compound  space group  functional  volume of the unit cell [Å³]  number of atoms in the cell  volume per atom [Å³]
Lu2GeTe  I-42d  OFR2  552.8  16  34.55